Computed values

We ran r2SCAN on the (001) Cu2BaGe2O7 surface (Pnma, No. 62) (outermost layer 2 O, subsurface 2 Cu) and found that its γ_surf is 1.0 J m-2. We ran HSE06 + spin-orbit coupling on osmium disilicide (C2/m, No. 12) and found that its 300 K intrinsic carrier concentration is 4.3e+17 cm⁻³, its 600 K intrinsic carrier concentration is 1.2e+19 cm⁻³ and its 900 K intrinsic carrier concentration is 4.4e+19 cm⁻³. When TiBa3As3 (Cmce, No. 64) is calculated with r2SCAN+rVV10, the EFG V_zz (Ti) is -1.52 ×10²¹ V/m², the electric field gradient asymmetry η at the titanium nucleus is 0.71, the magnitude of e²qQ/h at the Ti site is 9.08 MHz and the highest nuclear quadrupole resonance frequency of titanium is 1.84 MHz. We ran r2SCAN on Zn2Ru4ZrGe (P4/mmm, No. 123) and found that its resistivity–mean free path product along the worst axis is 11.7 ×10⁻¹⁶ Ω m² and its current spin polarization is 5 %.